Simulation summary

DFT-r2SCAN predicts that CaGa2Se4 (Fddd) has an E_above_hull of 0.0 meV atom⁻¹, a cohesive energy of 3.73 eV/atom and a D_calc of 4.62 g/cm³. As measured, it has a density of 4.68 g/cm³ (BaIn2Se4 type, directly measured density).
DFT-r2SCAN predicts that AlCo5 (C2/m) has a nearest-neighbour spacing d(Co–Co) of 2.41 Å and a shortest Co–Al bond length of 2.47 Å.
r2SCAN+rVV10 gives AsLa8P3Se4 (R-3m) a modulus of elasticity in shear of 42.9 GPa, a Young's modulus of 108 GPa, a negative ratio of transverse to axial strain of 0.26, a D_calc of 5.89 g/cm³, a modulus of hydrostatic compression of 75.9 GPa and an A^U of 1.4.
DFT-r2SCAN gives B2InNb6O11 (P-3m1) a bulk modulus B of 68 GPa.
PET-OMat-S (machine-learned potential) predicts that Ge2Ni3Pd (P3m1) has a formation enthalpy of -0.28 eV/atom.
DFT-r2SCAN gives In6N2P3Sb (Pm) an atomic volume of 23.1 Å^3/atom.
DFT-r2SCAN gives RhS2Se3Y6 (C2/m) an elastic tensor component C44 of 73.7 GPa, an elastic tensor component C55 of 38.9 GPa, an elastic tensor component C66 of 37.3 GPa, an elastic tensor component C15 of 12.7 GPa, an elastic tensor component C25 of -8.8 GPa and an elastic tensor component C35 of -6.6 GPa.
DFT-r2SCAN gives F6KNaOs (P312) a total magnetic moment per atom of 0.22 Bohr magnetons per atom.